Simulation summary

Q: What does r2SCAN give for cubic Mg3ZnS4 (P-43m)?
A: The conventional cell volume is 175.0 Å³ and the number of formula units Z is 1.

Task: estimate the MACE-MPA-0 (machine-learned potential) result for hexagonal CsHfI3 (P63/mmc).
Answer: cell volume (10 atoms) 418.9 Å³

Q: What does r2SCAN give for tetragonal VIr (I41/amd)?
A: The unit-cell volume is 109.5 Å³ and the number of formula units Z is 4.

Q: What does PBEsol give for monoclinic Ga4Al2PAs5 (Cm)?
A: The cell volume (24 atoms) is 535.8 Å³.